Computed values

amorphous Hf0.8Ti0.2O1.22N0.52 on 4H-SiC | r²SCAN with hybrid band edges (remark: a learned potential made the glass) | VBM of the semiconductor relative to the insulator 0.985 eV
amorphous Al0.5Y0.5O0.91N0.39 on GaN | r²SCAN with hybrid band edges (remark: a learned potential made the glass) | VBM of the semiconductor relative to the insulator -0.107 eV
Pm-3m PrCd(100) on P63mc PbI2(0001) [4H polytype] | r²SCAN+rVV10 with HSE06 band edges (remark: this method failed a lab check: a barrier's change between two metals on one substrate; 4f levels left out) | p-type barrier height 2.11 eV
Bi3Hf gate on a-Al2O3 | r²SCAN with HSE06 band edges (remark: a learned potential made the glass; doubtful) | p-type barrier height 4.28 eV